Simulation summary

Crystal & Symmetry & Theory & Result \\
\hline
TiNb$_{2}$VN$_{4}$ & Pmm2 & GGA-PBEsol & unit cell volume 77.26 Å³; number of formula units Z 1 \\
NaNbWO$_{6}$ & P$\bar{4}$2$_{1}$m & PET-MAD-S 1.6 (machine-learned potential) & cell volume (Z = 2) 223.1 Å³ \\
Y2Ir3Al5 & Ibam & r²SCAN & unit cell volume 712.4 Å³; number of atoms in the cell 40; volume per atom 17.81 Å³ \\
Ag$_{2}$CS$_{3}$ & P2$_{1}$/m & SevenNet-0 (machine-learned potential) & cell volume V 256.7 Å³; number of formula units Z 2 \\
K2WAgF6 & Fm-3m & CHGNet 0.3.0 (machine-learned potential) & unit-cell volume (40 atoms) 761.9 Å³ \\
HfTaCu & P4/nmm & GGA-PBEsol & cell volume V 102.1 Å³; number of atoms in the cell 6 \\
LaCoGe2Si & Fmm2 & mBEEF & unit cell volume 349.6 Å³; number of atoms in the cell 20; volume per atom 17.48 Å³ \\
Hf$_{2}$Zr$_{2}$N$_{3}$ & I4/mmm & GGA-PBEsol & unit cell volume 186.0 Å³; number of formula units Z 2 \\
Ga3BP4 & Amm2 & GFN1-xTB (tight binding) & volume of the conventional unit cell (Z = 2) 318.4 Å³; volume per atom 19.90 Å³ \\
Mg$_{3}$CdO$_{4}$ & C2/m & SevenNet-0 (machine-learned potential) & unit cell volume 170.9 Å³; number of formula units Z 2; volume per atom 10.68 Å³ \\
InAl$_{3}$N$_{4}$ & P3m1 & GGA-PBEsol & conventional cell volume 93.20 Å³; number of atoms in the cell 8 \\
Ag$_{2}$SeS & Cm & GGA-PBEsol & volume of the conventional unit cell 157.6 Å³; number of atoms in the cell 8 \\